HSEsol run on Zn4Si2O7(OH)2·H2O (Imm2) finished: theoretical VBM–CBM gap = 5.19 eV
r2SCAN run on InMn2Sc6 (Immm) finished: density of states at the Fermi level = 0.87 per eV per atom
PBEsol run on Fe2ErSi2 (I4/mmm), ε_biax = +1% in the (001) plane finished: magnetic moment = 0.64 Bohr magnetons per atom
HSE06 run on Au6PdZn (I4/mmm), cell parameters taken from CdPdAu6 finished: minimum optical phonon frequency ω_min at the Γ point (imaginary modes negative) = 48.87 cm⁻¹
PBEsol run on Pt2Co2Y4BC (I4/mmm) finished: N(E) within ~0.4 eV of EF = 0.596 states/eV per atom, highest zone-center phonon frequency of the computed cell = 868.2 cm⁻¹
r2SCAN run on HfO2-TiO2-ZrO2 glass (molar ratio 62:27:11) (remark: a learned potential made the glass) finished: static relative permittivity = 21.513
r2SCAN+rVV10 run on Sn6TeSe2S3 (C2/m) finished: CIELAB lightness L* = 78, a* coordinate in CIELAB color space = 0.00, colour coordinate b* = 2, CIELAB chroma = 2
r2SCAN run on Sc(TeO3)F (Pnna), at 300 K finished: lattice contribution to the thermal conductivity parallel to a = 2.6 W/m·K, lattice thermal conductivity along the b axis = 2.0 W/m·K, lattice thermal conductivity κl in the c direction = 2.7 W/m·K
r2SCAN+U shifted to the HSE06 gap run on HfMnBa2O6 (Fm-3m) finished: threshold energy for direct absorption of 10 per micrometer = 3.76 eV, coefficient of direct absorption for 589 nm light = 0.00 per μm, ideal solar cell efficiency for a 0.5 μm thick absorber with direct absorption only = 0.6 %
r2SCAN run on MnRhPdZn (F-43m) finished: real part of the dielectric constant at a wavelength of 633 nm = 0.76, optical dielectric constant (imaginary part, 633 nm) = 22
r2SCAN run on Zn4Cu7Pt (P-1) finished: platinum 5d density of states at the Fermi energy per eV per platinum atom = 0.33, copper 3d density of states at the Fermi energy per eV per copper atom = 0.10, zinc 3d density of states at the Fermi energy per eV per zinc atom = 0.008
r2SCAN with HSE06 band edges run on tetragonal KBH4, barium on the potassium site finished: number of unpaired electrons per defect of charge +1 = 0.00, number of unpaired electrons per defect of charge 0 = 1
r2SCAN+U run on PaCrBi2O6 (P1) finished: largest magnetic moment from the spin density integrated over an atomic sphere = 2.62 μ_B
r2SCAN+U run on CaFe3O13P3 (P2_1/m), absolute temperature 600 K finished: phonon frequency below which 50% of the heat is carried = 64 cm⁻¹, phonon frequency below which 90% of the heat is carried = 258 cm⁻¹
r2SCAN with HSE06 band edges run on Cu3PSe3S (Cm), hydrogen in an interstitial position finished: full width at half maximum of the emission band at room temperature for hole capture at charge 0 = 0.29 eV
r2SCAN+rVV10 run on Cd8Te7Se (F-43m) finished: energy above hull (E_hull) = 7 meV atom⁻¹, cohesive energy per atom = 2.46 eV/atom, volumetric mass density = 5.75 g/cc, energy of formation including the spin-orbit interaction = -0.529 eV/atom